DFT results

At the r2SCAN+D3(BJ) level, C4H12P10S8 in P-1, triclinic shows an E_form of 0.00 eV per atom.
According to HSE06, C9H20N4 in Cmc21 has a theoretical E_g of 6.06 eV.
According to r2SCAN+U, BaMnTeO6 in P312, trigonal (at T = 300 K) has a cubic anharmonic force as a percentage of the harmonic force at classical thermal displacements of 13, a 100 × τ_4ph⁻¹/τ_total⁻¹ for heat-carrying modes of 6 and a percentage contribution of tunneling to thermal conductivity of 2.
At the M06-SX level, B2NP in I-42d, tetragonal (uniaxially strained by +2% along [100]) shows a theoretical minimum direct band gap of 3.188 eV.
At the HSE06 + spin-orbit coupling level, zirconium(I) bromide in R-3m, rhombohedral shows an intrinsic conductivity normalised by the relaxation time τ at 300 K of 0.62 ×10¹⁸ per Ω m s, an intrinsic conductivity normalised by the relaxation time τ at 600 K of 4.4 ×10¹⁸ per Ω m s and an intrinsic conductivity normalised by the relaxation time τ at 900 K of 9.4 ×10¹⁸ per Ω m s.
According to r2SCAN, CaZrIr4Si4 in P4/mmm, tetragonal has an elastic tensor component C11 of 335 GPa, an elastic tensor component C12 of 144 GPa, an elastic tensor component C13 of 106 GPa, an elastic tensor component C33 of 308 GPa, an elastic tensor component C44 of 95.3 GPa and an elastic tensor component C66 of 154 GPa.
According to r2SCAN with HSE06 band edges, Fe on Ca's site in SrCa3O4 in Pm-3m (in the growth that favours it most) has a formation energy at the VBM for charge state 0 of 1.51 eV and a formation energy at the VBM for charge state -1 of 5.59 eV.
According to r2SCAN+rVV10, CsTl(SeH)2 in I4/m has a m* of holes parallel to the (001) plane of 1.2 m_0 and an effective mass of holes in the c direction of 1.7 m_0.
According to r2SCAN+rVV10, Si62H38 glass (at.%, density 1.868 g/cm³) (remark: a learned potential made the glass) has an elastic modulus of 58.774 GPa, a mean coordination number ⟨r⟩ of 3.974, a mean bond length ⟨d⟩ of 2.348 Å, a per-atom formation energy of 0.181 eV per atom and a scalar pressure of 0.614 GPa.
According to DD-RSH-CAM, a fluorine monovacancy (VF) in barium hexafluoroarsenate in P1, triclinic (1a position with (x, y, z) = (0.89, 0.35, 0.21)) has a transition level ε(+1/0) measured from the VBM of 8.09 eV, a transition level ε(+1/0) measured down from the CBM of 4.98 eV, a transition level ε(0/-1) measured from the VBM of 8.59 eV and a transition level ε(0/-1) measured down from the CBM of 4.47 eV.
At the r2SCAN level, Cu3PSe2S2 in Pmn21, orthorhombic shows an elastic tensor component C44 of 30.1 GPa, an elastic tensor component C55 of 28.9 GPa and an elastic tensor component C66 of 32.1 GPa.
According to r2SCAN, Sr2Ag3In6 in P-62m has an energy width ΔE of the hyperbolic window of 0.00 eV and an interband ε_2 averaged over 800–2500 nm of 49.
At the HSE06 level, KCoFe2Cl8 in P1, triclinic shows a theoretical smallest valence-to-conduction band separation at the same k-point of 1.33 eV.
According to r2SCAN, Y2CoSi2 in C2/m, monoclinic has a plasma frequency of 2.26 eV, a square root of the mean-square Fermi velocity of 2.66 ×10⁵ m/s, a resistivity–mean free path product (ρλ) of 29.2 ×10⁻¹⁶ Ω m², a min. plasma freq. of 1.89 eV, a largest principal plasma frequency of 2.46 eV and a resistivity scaling figure of merit ρλ for the best axis of 24.0 ×10⁻¹⁶ Ω m².
At the r2SCAN level, Er3CuSiS7 in P63 shows an electron Fröhlich coupling constant of 1.45, an e⁻ polaron binding energy of 46 meV, a polaron effective mass m*_p (electron) of 0.96 m_0, a Fröhlich α (holes) of 1.86, a hole polaron stabilization energy of 59 meV and a m* (hole polaron) of 1.6 m_0.
At the PBEsol level, Ag2AsGaO4 in P-3m1, trigonal (remark: doubtful) shows a direction-averaged hole mass m_h (harmonic mean) of 2.636 m_0.
According to r2SCAN+rVV10, palladium(II) sulfite in P21/m, monoclinic has an elastic tensor component C44 of 18.3 GPa, an elastic tensor component C55 of 39.8 GPa, an elastic tensor component C66 of 7.1 GPa, an elastic tensor component C15 of -8.3 GPa, an elastic tensor component C25 of -0.3 GPa and an elastic tensor component C35 of -51.5 GPa.
According to r2SCAN+rVV10, amorphous Si21Te49Se30 (remark: a learned potential made the glass) has a harmonic heat capacity at 100 K of 0.185 kJ/(kg K), a harmonic heat capacity at 150 K of 0.216 kJ/(kg K), a harmonic heat capacity at 200 K of 0.234 kJ/(kg K), a harmonic heat capacity at 250 K of 0.245 kJ/(kg K), a harmonic heat capacity at 300 K of 0.252 kJ/(kg K) and a harmonic heat capacity at 400 K of 0.259 kJ/(kg K).
At the r2SCAN level, Li2CdO2 in P-3m1 shows a bulk elastic modulus of 111 GPa.
At the r2SCAN+rVV10 level, ordered SnSb0.5As1.5 in P-3m1, trigonal shows a charge-current spin polarization P_j (majority spin positive) of 0.00 %, an rms electron velocity at the Fermi level of 12.65 10⁵ m/s, a smallest unscreened plasma frequency for any polarisation direction of 8.29 eV, a ρλ figure of merit of 9.3 10⁻¹⁶ Ω m², a resistivity × electron MFP, best axis of 9.2 10⁻¹⁶ Ω m² and a resistivity scaling figure of merit ρ_0 × λ (worst axis) of 9.3 10⁻¹⁶ Ω m².
According to r2SCAN, Sc2Ni in C2/m has a m(Ni) of 0.05 μ_B.
At the r2SCAN+U level, Li8NpO6 in R-3, rhombohedral shows an E_form of -2.35 eV per atom.
At the HSE06 level, Ca2RhF8 in C2/m, monoclinic shows a magnitude of the largest Rh magnetic moment within atomic spheres of 0.59 μ_B.
At the r2SCAN+U level, Mn3TeO8 in P1 shows a shortest Mn–O bond length of 1.85 Å and a shortest Te–O bond length of 1.89 Å.